{"compound": "Chevrel-phase YMo6S8", "space_group": "R-3", "method": "DFT-r2SCAN", "remark": "without LO-TO splitting", "highest zone-center phonon frequency [cm⁻¹]": 436}
{"compound": "FrCeS2", "space_group": "R-3m", "method": "r²SCAN+rVV10 shifted to the HSE06 gap", "onset of direct absorption at 1 per μm [eV]": 2.88, "calculated onset above band gap [eV]": 0.06, "onset of direct absorption at 10 per μm [eV]": 5.22, "direct absorption at 589 nm [per μm]": 0.00, "efficiency of an ideal solar cell 0.5 μm thick by direct absorption [%]": 5.2}